DFT results

r2SCAN+rVV10 gives the 237Np Mössbauer parameters of K3Ce2NpSe6 in C2/m an isomer shift against NpAl2 (Np) of 23 mm/s.
r²SCAN gives the 237Np Mössbauer parameters of NpO(SO4) in C2/c an isomer shift against NpAl2 (Np) of -1 mm/s.